r²SCAN+rVV10 gives Br2Cl2CoLi2 [Cmmm] a magnetic moment of 0.00 μB per formula unit.
r²SCAN+U gives CoO6PtTe [P4_2nm] a total magnetic moment of 0.00 μB per formula unit.
DFT (r2SCAN) predicts that Sr3Fe2O5Cl2 [I4/mmm] has a magnetic moment of 0.00 μB/formula unit.
DFT (r2SCAN) gives Fe4GeO8 [P6_3mc] a total spin moment of 0.00 μB/formula unit.